DFT results

According to r2SCAN+rVV10, amorphous Hf–Al–O–N (29.4 at.% Hf, 6.5 at.% Al, 55.1 at.% O and 9 at.% N) (remark: a learned potential made the glass) has a density of 8.72 g/cm³.